Computed values

Compound & Symmetry & Theory & Computed bandgap energy [eV] \\
\hline
Cu2HgGeSeS2Te & Cm, monoclinic & hybrid DFT (HSE06) & 0.8 \\
In5Se5Cl & P2_1/m, monoclinic & hybrid DFT (HSE06) & 1.4 \\